| formula | space group | system | theory | AMSET input high-frequency relative permittivity |
|---|---|---|---|---|
| orthorhombic Sb2Se2S | Pnma, no. 62 | temperature: 900, bands: hse06, carriers: electrons, doping: 19 | perturbation theory (r2SCAN) | 12.6 |